First-principles data

Within r2SCAN, Au5In6 [C2/m, no. 12] is found to have a unit cell volume (22 atoms) of 539.7 Å³. In2Ga2NSb3 [R3m, no. 160] was studied in PBEsol, where its unit cell volume (hexagonal axes) equals 633.8 Å³, its number of atoms in the cell equals 24 and its volume per atom equals 26.41 Å³. Within r2SCAN, inverse perovskite La3InN is found to have a conventional cell volume of 135.5 Å³ and a number of formula units Z of 1. Within r2SCAN+U, BiMnGaO5 [Pbam, no. 55] is found to have a volume of the unit cell of 368.6 Å³ and a number of atoms in the cell of 32. Ta2SnO6 [C2/c, no. 15] was studied in PET-OMAD-S+D3(BJ) (machine-learned potential), where its cell volume V equals 452.8 Å³, its number of formula units Z equals 4 and its volume per atom equals 12.58 Å³. Within BLYP, pyrite-type OsSe2 is found to have a unit cell volume (Z = 4) of 238.0 Å³. VPdTe4 [Cm, no. 8] was studied in r2SCAN+rVV10, where its volume of the conventional unit cell equals 310.1 Å³, its number of formula units Z equals 2 and its volume per atom equals 25.84 Å³. In5Sn [C2/m, no. 12] was studied in r2SCAN, where its unit cell volume (12 atoms) equals 324.5 Å³ and its volume per atom equals 27.04 Å³.